{"compound": "TiV3N4", "space_group": "Pm-3m", "method": "r2SCAN", "cell volume [Å³]": 73.04, "number of formula units Z": 1, "volume per atom [Å³]": 9.130}
{"compound": "KC2Sb", "space_group": "Immm", "method": "r2SCAN", "cell volume (32 atoms) [Å³]": 708.8}
{"compound": "Hf₄InC₂Sb", "space_group": "P6̄m2", "method": "r2SCAN", "cell volume [Å³]": 139.1, "number of formula units Z": 1}
{"compound": "TaSe₂", "space_group": "C2/m", "method": "HSE06+D3(BJ)", "cell volume [Å³]": 245.1, "number of atoms in the cell": 12}
{"compound": "Heusler Ni₂VSn", "space_group": "Fm3̄m", "method": "BLYP", "cell volume [Å³]": 233.9, "number of atoms in the cell": 16}
{"compound": "AlS", "space_group": "P6₃/mmc", "method": "HSE06+D3", "cell volume [Å³]": 167.1, "number of atoms in the cell": 8}
{"compound": "ZrTiO₄", "space_group": "P4̄2₁m", "method": "PET-OMat-S (machine-learned potential)", "cell volume (12 atoms) [Å³]": 142.4, "volume per atom [Å³]": 11.87}
{"compound": "NbCu₇", "space_group": "Fm3̄m", "method": "PBEsol", "cell volume (32 atoms) [Å³]": 395.9}
{"compound": "K₂NaAlAs₂", "space_group": "Ibam", "method": "r2SCAN", "cell volume [Å³]": 650.8, "number of formula units Z": 4}
{"compound": "YScAlN₃", "space_group": "C2/m", "method": "r2SCAN", "cell volume (24 atoms) [Å³]": 276.0, "volume per atom [Å³]": 11.50}
{"compound": "Ta₂Nb₅V", "space_group": "I4/mmm", "method": "r2SCAN", "cell volume (Z = 2) [Å³]": 281.9}
{"compound": "LiAuF4", "space_group": "C2/c", "method": "HSE06", "cell volume (Z = 4) [Å³]": 447.8}
{"compound": "Ba4InPu3O12", "space_group": "Im-3m", "method": "r2SCAN", "cell volume [Å³]": 654.0, "number of atoms in the cell": 40}
{"compound": "Ta4FeP", "space_group": "P4/nbm", "method": "r2SCAN", "cell volume [Å³]": 186.8, "number of atoms in the cell": 12}
{"compound": "B1 LaN", "method": "PBEsol", "cell volume (8 atoms) [Å³]": 144.5}
{"compound": "NiO", "space_group": "P6₃/mmc", "method": "rigid-ion Morse (force field)", "cell volume (Z = 2) [Å³]": 43.84, "volume per atom [Å³]": 10.96}
{"compound": "HfZn₂Ga", "space_group": "P4/mmm", "method": "r2SCAN+rVV10", "cell volume (4 atoms) [Å³]": 63.20, "volume per atom [Å³]": 15.80}
{"compound": "In₂AlP₃", "space_group": "I4̄m2", "method": "GFN1-xTB (tight binding)", "cell volume [Å³]": 294.7, "number of formula units Z": 2, "volume per atom [Å³]": 24.56}
{"compound": "ScGaAlN₃", "space_group": "P3m1", "method": "LDA", "cell volume [Å³]": 56.69, "number of formula units Z": 1}
{"compound": "PtPd₂Ga", "space_group": "Fmmm", "method": "vdW-DF-cx", "cell volume [Å³]": 468.7, "number of formula units Z": 8, "volume per atom [Å³]": 14.65}
{"compound": "Li2MgSnS4", "space_group": "Pc", "method": "r2SCAN+rVV10", "cell volume (16 atoms) [Å³]": 352.2}
{"compound": "GeSbTe₃", "space_group": "R3̄", "method": "LDA", "cell volume (hexagonal axes, Z = 6) [Å³]": 902.5}
{"compound": "Zr₃MnRh₂", "space_group": "P4/mmm", "method": "r2SCAN", "cell volume [Å³]": 108.0, "number of atoms in the cell": 6, "volume per atom [Å³]": 18.00}
{"compound": "Fe₂PdNi", "space_group": "P3m1", "method": "PBEsol", "cell volume (4 atoms) [Å³]": 48.49, "volume per atom [Å³]": 12.12}